Calculated properties

With PBEsol, we obtain for Sr₄TaNbO₉ (space group No. 158) a cell volume V of 452.3 Å³ and a number of atoms in the cell of 30.